Calculated properties

Task: estimate the DFT-HSE06 result for BaPbMo₂O₆ (Fm3̄m, cubic).
Answer: unit cell volume (40 atoms) 510.0 Å³

Q: What does PET-MAD-S 1.6 (machine-learned potential) give for Y₃ScIn₄B₄N₁₂ (P3m1, trigonal)?
A: The unit cell volume (Z = 1) is 299.3 Å³.

Task: estimate the DFT-HSE06 result for Ta8Co3Si (P422).
Answer: unit cell volume 186.0 Å³, number of formula units Z 1 and volume per atom 15.50 Å³

Q: What does r2SCAN+D3(BJ) give for KHBr2 (R-3m)?
A: The unit cell volume (hexagonal axes, 12 atoms) is 424.2 Å³.

Q: What does DFT-PBEsol give for InGaAl₂S₆ (Pm, monoclinic)?
A: The unit cell volume is 227.3 Å³ and the number of atoms in the cell is 10.

Q: What does DFT-r2SCAN give for Ta₂PdRu₅Si₄ (I4/mmm, tetragonal)?
A: The unit cell volume (24 atoms) is 328.5 Å³ and the volume per atom is 13.69 Å³.

Task: estimate the DFT-HSE06 result for Mg2Hg3SSe4 (R3m).
Answer: unit cell volume (hexagonal axes, 30 atoms) 825.6 Å³

Task: estimate the HSE06+D3 result for BiN₉ (R3̄, rhombohedral).
Answer: unit cell volume (hexagonal axes, Z = 6) 877.9 Å³

Q: What does OFR2 give for Mg₃GaN₃ (P6₃/mmc, hexagonal)?
A: The unit cell volume (14 atoms) is 191.8 Å³.

Task: estimate the SevenNet-0 (machine-learned potential) result for V3Pt5 (Cmmm).
Answer: unit cell volume (Z = 2) 234.3 Å³

Q: What does DFT-r2SCAN give for MnCo₂Ga₄ (Immm, orthorhombic)?
A: The unit cell volume is 192.9 Å³ and the number of atoms in the cell is 14.

Task: estimate the DFT-PBEsol result for Be₂Cd₂S₃Se (P3m1, trigonal).
Answer: unit cell volume 157.9 Å³, number of formula units Z 1 and volume per atom 19.74 Å³

Task: estimate the DFT (LDA) result for cubic ReO₃ (Pm3̄m, cubic).
Answer: unit cell volume (4 atoms) 51.93 Å³ and volume per atom 12.98 Å³

Task: estimate the DFT-r2SCAN result for Hf₁₀B₅Se₆ (P3̄m1, trigonal).
Answer: unit cell volume (Z = 1) 375.1 Å³

Task: estimate the PET-OMAD-S (machine-learned potential) result for Ga₂Ge₂Te₇ (C2/m, monoclinic).
Answer: unit cell volume (Z = 2) 822.2 Å³

Q: What does DFT-r2SCAN give for NaAlSi (P4/nmm, tetragonal)?
A: The unit cell volume is 123.7 Å³ and the number of atoms in the cell is 6.

Q: What does rev-vdW-DF2 give for TiV3S5Te3 (P3m1)?
A: The unit cell volume (Z = 1) is 244.4 Å³.

Task: estimate the MS-B86bl result for ScZrRuIr (Imm2, orthorhombic).
Answer: unit cell volume (8 atoms) 136.1 Å³ and volume per atom 17.01 Å³

Task: estimate the MACE-MPA-0 (machine-learned potential) result for AgCu₂Sn (P3m1, trigonal).
Answer: unit cell volume 70.02 Å³ and number of formula units Z 1

Task: estimate the r2SCAN+rVV10 result for SrBeSi₂As₄ (I4̄, tetragonal).
Answer: unit cell volume (16 atoms) 356.6 Å³

Q: What does DFT-r2SCAN give for Co3GeSi5 (P3m1)?
A: The unit cell volume is 115.5 Å³, the number of atoms in the cell is 9 and the volume per atom is 12.83 Å³.

Task: estimate the PET-OMAD-S (machine-learned potential) result for TiSiC₂ (P3m1, trigonal).
Answer: unit cell volume 92.94 Å³ and number of atoms in the cell 8

Task: estimate the r2SCAN+rVV10 result for V₂Au₃P₃ (C2/m, monoclinic).
Answer: unit cell volume (Z = 20) 2410 Å³ and volume per atom 15.06 Å³

Task: estimate the DFT-PBEsol result for CuPt-ordered Ga₂PAs (R3m, rhombohedral).
Answer: unit cell volume (hexagonal axes) 261.6 Å³ and number of formula units Z 3

Q: What does DFT-PBEsol give for EuAu₃ (Fm3̄m, cubic)?
A: The unit cell volume is 325.5 Å³ and the number of formula units Z is 4.

Task: estimate the DFT-r2SCAN result for BiNb2O6F (Imma).
Answer: unit cell volume (40 atoms) 572.8 Å³

Task: estimate the SevenNet-l3i5 (machine-learned potential) result for VHfCN (R3m, rhombohedral).
Answer: unit cell volume (hexagonal axes, Z = 3) 125.6 Å³ and volume per atom 10.46 Å³

Q: What does DFT-PBEsol give for LaInAl (P6₃/mmc, hexagonal)?
A: The unit cell volume (Z = 2) is 150.8 Å³.

Task: estimate the PET-OMat-S (machine-learned potential) result for Pb₂FeTaO₆ (Pmm2, orthorhombic) (remark: not the ground state).
Answer: unit cell volume (Z = 1) 134.1 Å³

Task: estimate the PET-OMAD-S (machine-learned potential) result for La₂SSeH₂ (P3̄m1, trigonal).
Answer: unit cell volume (Z = 1) 109.4 Å³

Task: estimate the PET-OMat-S (machine-learned potential) result for Mg₂CuGa₃ (Pmm2, orthorhombic).
Answer: unit cell volume (Z = 1) 105.9 Å³

Task: estimate the BEEF-vdW result for ErScNi (Pm).
Answer: unit cell volume (12 atoms) 250.2 Å³